In5GaP4Sb2 [Cm], +0.8% biaxial strain in the (001) plane by DFT-PBEsol -> cell volume per atom 27.5 A^3/atom
FeRu2O6 [P4_2/mnm] by r2SCAN+U -> total magnetic moment per atom 0.00 μ_B/atom
Li2PbGeSe2S2 [Fmm2] by DFT-PBEsol (remark: without LO-TO splitting) -> highest Γ-point phonon frequency 378 1/cm
Nb2Cu3Ga [P6_3/mmc] by DFT (r2SCAN) -> ρ_calc 8.83 g/cm³, formation energy with respect to competing phases 65 meV/atom, cohesive energy 4.68 eV atom⁻¹, density of states at the Fermi energy 0.89 per eV per atom
Sc6FeBi2 [P-62m] by DFT (r2SCAN) -> principal EFG component V_zz at the Fe site 2.47 ×10²¹ V/m², asymmetry parameter η of the Fe EFG tensor 0.00, principal EFG component V_zz at the Bi site 0.11 ×10²¹ V/m², asymmetry parameter η of the Bi EFG tensor 0.00, modulus of the bismuth nuclear quadrupole coupling e²Qq/h 1.10 MHz, highest-frequency Bi NQR line 0.183 MHz
β-GaAlO3 by hybrid DFT (HSE06) -> E_form -2.56 eV atom⁻¹
tetragonal InGaAs2(100) [zincblende (110)] on a cubic MgRh2O4(110) substrate by r2SCAN+rVV10 with HSE06 band edges -> valence band step from MgRh2O4 to InGaAs2 1.36 eV, conduction band step from MgRh2O4 to InGaAs2 -1.20 eV
baryte (barium sulfate), O interstitial (O_{i}) by r2SCAN with HSE06 band edges -> double donor level (2+/+) below E_c 7.80 eV, donor level (+/0) above E_v 1.40 eV, donor level (+/0) below E_c 6.72 eV, acceptor level (0/-) above E_v 3.13 eV, acceptor level (0/-) below E_c 4.99 eV
NbPt12Zn3 [P4/mmm] by DFT (r2SCAN) -> single-crystal elastic constant C11 328 GPa, single-crystal elastic constant C12 198 GPa, single-crystal elastic constant C13 202 GPa, single-crystal elastic constant C33 320 GPa, single-crystal elastic constant C44 109 GPa, single-crystal elastic constant C66 110 GPa
tetragonal MnIr(101) deposited on cubic ZrB12(111) by r2SCAN+rVV10 -> W_sep 5.56 J/m2, closest atomic contact across the interface 2.16 Å, work function difference (MnIr minus ZrB12) -0.97 eV
hexagonal Mg(10-10) deposited on chalcopyrite CuBS2(101) by r2SCAN+rVV10 -> closest atomic contact across the interface 2.41 Å, interface dipole Δ -0.56 eV
marcasite-type ruthenium dinitride by DFT (r2SCAN) -> √⟨u_a²⟩ of Ru at 298 K 0.047 Å, rms vibrational amplitude of Ru in the b direction at 298 K 0.046 Å, Ru c-axis RMS displacement at 298 K 0.058 Å, √⟨u_a²⟩ of N at 298 K 0.055 Å, rms vibrational amplitude of N in the b direction at 298 K 0.059 Å, N c-axis RMS displacement at 298 K 0.065 Å
BaAgP [P-6m2] by r2SCAN+rVV10 -> mean Ba Bader volume 26.4 Å^3, mean Ag Bader volume 23.2 Å^3, mean P Bader volume 27.7 Å^3
Zr2Pt3Al [R-3m] by DFT-PBEsol -> frequency of the lowest Γ-point optical mode (negative values denote imaginary frequencies) 31.00 1/cm
KNaBi2Se4 [P2/m] by r2SCAN+rVV10 -> cell volume per atom 28.4 A^3/atom
Cu2CdSiSeSTe2 [P1] by DFT-PBEsol -> v_L (polycrystal) 4.200 km s⁻¹, polycrystalline shear wave velocity 2.117 km s⁻¹, Debye temperature derived from elastic moduli 246.7 K